Computed values

compound & space group & system & method & ratio of POP to total scattering rate for holes in the pristine crystal at T = 600 K [%] & hole POP scattering rate at 600 K (undoped crystal) [per ps] & p-type conductivity at p = 10¹⁹ cm⁻³ and 600 K (AMSET) [S/cm] & p-type Seebeck coefficient S (10¹⁹ cm⁻³, 600 K, AMSET) [μV K⁻¹] \\
\hline
BiRhSe & P2$_1$3, cubic & temperature: 600, bands: hse06, carriers: holes, doping: 19 & AMSET without the carriers' screening of phonons (r2SCAN's bands fitted to HSE06's, without spin-orbit coupling) & 85 & 24.8 & 227 & 445 \\